Calculated properties

Crystal & Symmetry & Case & Method & Remark & Result & experiment \\
\hline
orthorhombic Al1 As1 In6 Sb6 & Imm2, #44 & - & r²SCAN & - & ρ$_{calc}$ 5.428 g/cm^3; nearest-neighbor distance averaged over all atoms 2.744 Å; a-axis length 4.551 Å; lattice parameter b 31.96 Å; unit cell dimension c 6.399 Å; mean In–neighbor distance (4 nearest neighbors) 2.812 Å & - \\
Ba2CaSb2 & I-42d & no spin & r2SCAN+rVV10 & - & ρ$_{calc}$ 4.67 g/cm^3; atomization energy per atom 3.66 eV per atom & - \\
LiZn3Ga & Cmcm & - & r2SCAN+rVV10 & - & ρ$_{calc}$ 6.11 g/cm^3; ΔE vs. competing phases 49 meV atom⁻¹; atomization energy per atom 2.06 eV per atom; electronic density of states at the Fermi level N(E$_F$) 0.17 per eV per atom & - \\
monoclinic Ba1 O4 & C2/c, #15 & - & r²SCAN & - & ρ$_{calc}$ 4.63 g/cm^3; ΔE vs. competing phases 58 meV atom⁻¹; atomization energy per atom 3.89 eV per atom & - \\
beta-Fe$_2$O(PO$_4$) & I4$_1$/amd, #141 & - & r2SCAN+U & - & ρ$_{calc}$ 4.11 g/cm^3; ΔE vs. competing phases 3 meV atom⁻¹ & Fe2O(PO4) (α, Pnma): density 4.039 g/cm³ (single crystal) \\
orthorhombic Sc2 Sr1 Te4 & Pnma, #62 & - & r2SCAN+rVV10 & - & ρ$_{calc}$ 5.32 g/cm^3; ΔE vs. competing phases -7 meV atom⁻¹; atomization energy per atom 4.53 eV per atom & - \\
tetragonal In3 Mg1 Pd4 Sr2 & P$\bar{4}$m2, #115 & - & r²SCAN & - & ρ$_{calc}$ 6.92 g/cm^3 & - \\
orthorhombic Ga6 Sc5 Zr5 & Amm2, #38 & - & r²SCAN & - & ρ$_{calc}$ 5.58 g/cm^3; ΔE vs. competing phases 16 meV atom⁻¹; atomization energy per atom 4.68 eV per atom; electronic density of states at the Fermi level N(E$_F$) 0.73 per eV per atom & - \\
monoclinic N2 Ta2 Ti1 W1 & P2$_1$/m, #11 & - & r²SCAN & - & ρ$_{calc}$ 13.78 g/cm^3; nearest-neighbor distance averaged over all atoms 2.196 Å; a-axis length 6.215 Å; lattice parameter b 3.099 Å; unit cell dimension c 7.776 Å; interaxial angle β in the conventional cell 90.63 degrees & - \\
Mo3Ga2C2 & P-6m2 & no spin & r²SCAN & - & ρ$_{calc}$ 8.23 g/cm^3; atomization energy per atom 5.48 eV per atom; electronic density of states at the Fermi level N(E$_F$) 0.448 per eV per atom & - \\
amorphous Si21Se52Te27 & - & - & r2SCAN+rVV10 & a learned potential made the glass & density d 4.16 g/cm^3 & - \\
amorphous Sb39Te61 & - & - & r2SCAN+rVV10 & a learned potential made the glass & volumetric mass density 5.852 g/cm^3; modulus of elasticity 21.180 GPa; mean coordination number 2.640; mean bond length ⟨d⟩ 2.892 Å; per-atom formation energy 0.007 eV per atom & - \\
MoNi glass (atomic ratio Mo:Ni = 50:50) & - & - & r²SCAN & a learned potential made the glass; some cells are partly ordered & density d 9.73 g/cm^3 & - \\
SiMgYO$_x$ glass (Si:Mg:Y = 56:32:12) & - & - & r2SCAN+rVV10 & a learned potential made the glass & density d 2.96 g/cm^3 & - \\
hexagonal Bi1 Fe1 In1 Sc3 Zr3 & P$\bar{6}$, #174 & - & GGA-PBEsol & - & ρ$_{calc}$ 6.82 g/cm^3; ΔE vs. competing phases 27 meV atom⁻¹; electronic density of states at the Fermi level N(E$_F$) 1.21 per eV per atom & - \\
rhombohedral Ba2 Cu6 Mg4 Si3 & R$\bar{3}$m, #166 & - & r²SCAN & - & ρ$_{calc}$ 4.85 g/cm^3; ΔE vs. competing phases 59 meV atom⁻¹; atomization energy per atom 3.45 eV per atom; electronic density of states at the Fermi level N(E$_F$) 0.24 per eV per atom & - \\